LiAgPbCl$_{6}$ (P$\bar{3}$1c) by r2SCAN+rVV10 -> 4d orbital population per Ag atom (occupied states) 9.8, barycentre of the filled part of the Ag 4d band referenced to the valence band edge E$_{v}$ -1.84 eV, 6s orbital population per Pb atom (occupied states) 1.4, barycentre of the filled part of the Pb 6s band referenced to the valence band edge E$_{v}$ -8.39 eV, 6p orbital population per Pb atom (occupied states) 1.6, 3p orbital population per Cl atom (occupied states) 5.5
BaCr$_{2}$As$_{2}$ (I4/mmm) by r2SCAN meta-GGA -> 5p orbital population per Ba atom (occupied states) 6.0, occupied Ba 5p band center relative to the Fermi level -13.77 eV, 3d orbital population per Cr atom (occupied states) 5.0, occupied Cr 3d band center relative to the Fermi level -1.87 eV, 4s orbital population per As atom (occupied states) 1.7, occupied As 4s band center relative to the Fermi level -10.95 eV
Ca3SbP (R3c) by r2SCAN+rVV10 -> 5s orbital population per Sb atom (occupied states) 1.8, barycentre of the filled part of the Sb 5s band referenced to the valence band edge E$_{v}$ -8.01 eV, 5p orbital population per Sb atom (occupied states) 4.9, barycentre of the filled part of the Sb 5p band referenced to the valence band edge E$_{v}$ -1.05 eV, 3p orbital population per P atom (occupied states) 5.0, barycentre of the filled part of the P 3p band referenced to the valence band edge E$_{v}$ -1.53 eV
Sc$_{2}$Zn$_{2}$Al (P4/mbm) by r2SCAN meta-GGA -> 3d orbital population per Sc atom (occupied states) 2.0, occupied Sc 3d band center relative to the Fermi level -1.33 eV, 3d orbital population per Zn atom (occupied states) 9.9, occupied Zn 3d band center relative to the Fermi level -7.37 eV, 3p orbital population per Al atom (occupied states) 3.1, occupied Al 3p band center relative to the Fermi level -2.38 eV
C$_{10}$H$_{10}$Cl$_{4}$I$_{2}$N$_{2}$O$_{2}$U (C2/m) by r2SCAN+rVV10 -> 5f orbital population per U atom (occupied states) 2.7, barycentre of the filled part of the U 5f band referenced to the valence band edge E$_{v}$ -1.79 eV, 2p orbital population per C atom (occupied states) 2.7, barycentre of the filled part of the C 2p band referenced to the valence band edge E$_{v}$ -5.03 eV, 2p orbital population per O atom (occupied states) 4.4, barycentre of the filled part of the O 2p band referenced to the valence band edge E$_{v}$ -2.68 eV
Ti$_{4}$Co$_{3}$Ir (R$\bar{3}$m) by r2SCAN meta-GGA -> 3d orbital population per Ti atom (occupied states) 2.9, occupied Ti 3d band center relative to the Fermi level -2.46 eV, 3d orbital population per Co atom (occupied states) 7.8, occupied Co 3d band center relative to the Fermi level -2.63 eV, 5d orbital population per Ir atom (occupied states) 7.9, occupied Ir 5d band center relative to the Fermi level -3.98 eV
CaLaFeWO$_{6}$ (P1) by r2SCAN+U -> 5d orbital population per La atom (occupied states) 1.2, barycentre of the filled part of the La 5d band referenced to the valence band edge E$_{v}$ -5.06 eV, 4f orbital population per La atom (occupied states) 0.2, barycentre of the filled part of the La 4f band referenced to the valence band edge E$_{v}$ -3.91 eV, 3d orbital population per Fe atom (occupied states) 6.2, barycentre of the filled part of the Fe 3d band referenced to the valence band edge E$_{v}$ -3.96 eV
VCo$_{2}$Pt$_{6}$ (C2/m) by r2SCAN meta-GGA -> 3d orbital population per V atom (occupied states) 3.8, occupied V 3d band center relative to the Fermi level -2.53 eV, 3d orbital population per Co atom (occupied states) 7.6, occupied Co 3d band center relative to the Fermi level -2.67 eV, 5d orbital population per Pt atom (occupied states) 8.9, occupied Pt 5d band center relative to the Fermi level -3.86 eV